Simulation summary

When TiRh2Al5 [Cm] is calculated with DFT-PBEsol, the conventional cell volume is 235.7 Å³, the number of atoms in the cell is 16 and the volume per atom is 14.73 Å³.
When orthorhombic GaInScN<sub>3</sub> [Imm2, No. 44] is calculated with DFT-PBEsol, the conventional cell volume (Z = 2) is 163.6 Å³ and the volume per atom is 13.64 Å³.
We ran GFN1-xTB (tight binding) on cubic InP [F-43m, No. 216] and found that its conventional cell volume (8 atoms) is 213.4 Å³.
When orthorhombic ZnCaSSe [Pmm2, No. 25] is calculated with PET-OMat-S (machine-learned potential), the unit cell volume is 109.1 Å³, the number of atoms in the cell is 4 and the volume per atom is 27.28 Å³.
We ran r2SCAN+D3(BJ)-ATM on rhombohedral In<sub>2</sub>O<sub>3</sub> [R-3, No. 148] and found that its conventional cell volume (hexagonal axes, 30 atoms) is 401.0 Å³.
When tetragonal ScPtBiO<sub>6</sub> [P4<sub>2</sub>nm, No. 102] is calculated with DFT-r2SCAN, the conventional cell volume (18 atoms) is 220.3 Å³ and the volume per atom is 12.24 Å³.
We ran DFT-r2SCAN on orthorhombic InBr [Cmcm, No. 63] and found that its unit cell volume is 260.3 Å³ and its number of formula units Z is 4.
When tetragonal Cu<sub>2</sub>NI [I-4m2, No. 119] is calculated with DFT (LDA), the unit cell volume (Z = 2) is 148.8 Å³ and the volume per atom is 18.60 Å³.